1. SrLaAl intermetallic (P21/m): DFT (r2SCAN) unit-cell volume (72 atoms) 2615 Å³, volume per atom 36.32 Å³
2. Cl1 N1 Pt2 (P-4m2): PET-OMat-S (machine-learned potential) unit-cell volume 63.08 Å³, number of formula units Z 1